Simulation summary

Within HSE06, Mo_As in BaZn₂(AsO₄)₂ (P2₁/c, no. 14) (Wyckoff 4e, x = 0.45, y = 0.7, z = 0.07) is found to have a trap level Et − Ev (+/0) of 4.11 eV and a donor ionization energy (+/0) of 1.08 eV.

The Hᵢ-S_O associate in quartz (SiO₂) (P3₂21, no. 154) was studied in r²SCAN, where its trap level Et − Ev (+/-) equals 4.12 eV.

Within r2SCAN+rVV10, K₂PbO₃ (Cmc2₁, no. 36) is found to have a ρ of 5.08 g cm⁻³, a signed distance to the hull of all other phases (positive above) of 46 meV atom⁻¹ and a cohesive energy per atom of 3.67 eV per atom.

Within MS-PBEl, SrHOCl (P6₃mc, no. 186) ((112̄0)-plane biaxial strain: +2.25%) is found to have a volume of 20.2 Å^3/atom.

Within r²SCAN, SrTa₄O₁₁ (P6₃22, no. 182) (uniaxial strain ε = +1% along [11̄00]) (remark: doubtful) is found to have a direction-averaged hole mass mh (harmonic mean) of 1.412 m0.

Hg₂CdZnSe₄ (I4̄, no. 82) was studied in r2SCAN+rVV10, where its net spin moment equals 0.00 μB per atom.

Within r2SCAN + SOC, LaSbTe (Pnma, no. 62) is found to have a valence-band spin splitting of 0.00 meV, a k-linear spin-splitting coefficient of the valence band of 0.00 eV Å, a spin splitting ΔCB of 0.00 meV and a conduction-band spin-splitting coefficient α of 0.00 eV Å.

Within r2SCAN+D3(BJ), VSeS (P3̄m1, no. 164) (4/4 SL) is found to have a net spin moment of 0.35 μB per atom.

Within r²SCAN, Zr₄PtCu (I422, no. 97) is found to have a lowest ω_opt(Γ) (< 0 if imaginary) of 103.8 1/cm.

BaAuZn₂Al (Imm2, no. 44) was studied in r²SCAN, where its real permittivity ε′ at 633 nm equals -8.8 and its Im(ε) at 633 nm equals 19.

Within HISS, MoSi₂ (001) (Pnma, no. 62) (12.5 Å thick film) is found to have a calculated energy gap of 0.00 eV.

Within r²SCAN, TiPd₃Pt₄ (I4/mmm, no. 139) is found to have an electronic density of states at the Fermi level N(EF) of 0.98 per eV per atom.

Within r2SCAN with HSE06 band edges, V_B in MgB₉N (R3̄m, no. 166) (Wyckoff position 18h (0.11, 0.89, 0.54), at the chemical potential limit most favourable to the defect) is found to have an E_form at the VBM (q = -1) of 5.19 eV, an E_form at the VBM (q = -2) of 7.25 eV and an E_form at the VBM (q = -3) of 10.30 eV.

Sc₂IrSi₂ (P4/mbm, no. 127) was studied in r²SCAN, where its plasma frequency ωp equals 3.35 eV, its √⟨v_F²⟩ equals 3.53 ×10⁵ m/s, its λ × ρ0 equals 16.0 ×10⁻¹⁶ Ω m², its ωp,min equals 2.91 eV, its largest principal plasma frequency equals 4.10 eV and its ρ0λ along the best axis equals 10.8 ×10⁻¹⁶ Ω m².

Within DD-r2SCANH, Te₂O₂I₇Br (P1, no. 1) is found to have a calculated energy gap of 2.34 eV.

the trigonal CaZn₂P₂ (0001)/InSe (0001) [P6₃/mmc] interface was studied in r2SCAN+rVV10, where its work of separation equals 0.45 J/m², its shortest nearest-neighbour distance across the interface equals 2.75 Å and its interface dipole Δ equals 0.55 eV.

Cs₆PbBr₈ (R3̄, no. 148) was studied in r2SCAN shifted to the HSE06 gap + SOC, where its refractive index n (λ → ∞) equals 1.76, its high-frequency relative permittivity equals 3.11, its n at 589 nm equals 1.81, its double refraction at long wavelengths equals 0.007, its birefringence Δn at 589 nm equals 0.008 and its Vd equals 21.

N_O in ordered Hf₀.₅Zr₀.₅O₂ (P2₁, no. 4) (lattice site 2a (0.43 0.14 0.37), growth environment most favourable for its incorporation) was studied in r2SCAN with HSE06 band edges (remark: further charges may be stable), where its E_form at the VBM (q = +3) equals -2.66 eV, its E_form at the VBM (q = 0) equals 2.04 eV and its E_form at the VBM (q = -1) equals 4.22 eV.

Within r2SCAN + SOC, hole transport in CaCuSb (P6₃/mmc, no. 194) (remark: The undoped crystal's own electrons and holes change the coefficient by 10 μV/K or more up to 10¹⁹ per cm³ at 300 K, up to 10²⁰ at 600 K and up to 10²⁰ at 900 K, and the second set's often at heavier doping and lower temperature too. Those values, of which some even have their sign reversed, hang on the overlap, and on giving electrons and holes the same relaxation time. r2SCAN can close a real gap. HSE06 gives these bands a gap of 0.11 eV) is found to have a Seebeck coefficient α for a doping density of 1e+18/cm³ at 600 K of -24 μV/K, a Seebeck coefficient α for a doping density of 1e+19/cm³ at 600 K of -13 μV/K and a Seebeck coefficient α for a doping density of 1e+20/cm³ at 600 K of 60 μV/K.

RbLi₂AsI₆ (R3̄, no. 148) was studied in r2SCAN+rVV10 shifted to the HSE06 gap, where its refractive index n (λ → ∞) equals 2.22, its high-frequency relative permittivity equals 4.93, its n at 589 nm equals 2.42, its double refraction at long wavelengths equals 0.079, its birefringence Δn at 589 nm equals 0.126 and its Vd equals 7.1.

Within r²SCAN, PdAgGa2 (C2/m) is found to have a formation energy per atom of -0.32 eV per atom.

Within r2SCAN+U, NaCe3Br8 (R-3m) is found to have a volume of 36.2 Å^3/atom.

Ca₃AuGa₃Sn₂ (P6̄2m, no. 189) was studied in r²SCAN, where its ε2^inter(3 eV) equals 12 and its ε2^inter(5 eV) equals 4.6.

Within r²SCAN, Y₂PdCu₃ (Pmm2, no. 25) is found to have an ε2^inter(3 eV) of 11 and an ε2^inter(5 eV) of 5.0.

Within PET-MAD, harmonic, on a structure that the potential relaxed and DFT didn't, K₃Pb₅ThF₁₇ (Pm, no. 6) (element: F) is found to have a MLIP-predicted lowest ω_opt(Γ) (< 0 if imaginary) of -31 1/cm, a highest Γ-point phonon frequency without LO-TO splitting (machine-learning potential) of 460 1/cm, a lowest cell-doubling zone-boundary phonon frequency (MLIP, imaginary modes shown as negative) of -35 1/cm, a largest imaginary phonon frequency from a machine-learning potential (given as negative, 0 if none) of -35 1/cm and a highest phonon frequency from a machine-learned interatomic potential of 463 1/cm.

Ni_Cd in cadmoselite (CdSe) (under the most favorable growth conditions for the defect) was studied in r2SCAN+rVV10 with HSE06 band edges, where its defect formation energy with EF halfway between the VBM and CBM equals 0.69 eV.

MgCuP (P6₃mc, no. 186) was studied in r²SCAN, where its formation energy per atom equals -0.46 eV per atom.

Within r²SCAN, Sr(NH₂)₂ (I4₁/amd, no. 141) is found to have an ab-plane effective electron mass of 0.49 m0 and an electron effective mass along c of 0.44 m0.

Within HSE06, Sr₃GeS₄ (R3m, no. 160) is found to have a calculated minimum vertical gap between the valence and conduction bands of 1.91 eV and a calculated SOC-corrected band gap of 1.91 eV.

SrGa4O7 (C2/c) was studied in r2SCAN shifted to the HSE06 gap, where its direct absorption edge (α = 1 μm⁻¹) equals 4.56 eV, its calculated E_onset − Eg equals 0.19 eV, its direct absorption edge (α = 10 μm⁻¹) equals 5.46 eV, its direct contribution to the absorption coefficient at 589 nm equals 0.00 per μm and its ideal solar cell efficiency for a 0.5 μm thick absorber with direct absorption only equals 0.0 %.

Within r2SCAN+rVV10 with HSE06 band edges, Mg_Ga in luzonite-type In₀.₇₅Ga₀.₂₅As (P4̄3m, no. 215) (under the most favorable growth conditions for the defect) is found to have a defect formation energy with EF halfway between the VBM and CBM of 0.40 eV.

Within SevenNet-0 (machine-learned potential), Ti5Co4Pt (P4/mmm) is found to have an elastic tensor component C44 of 36.58 GPa and a Poisson's ratio (Voigt–Reuss–Hill average) of 0.440.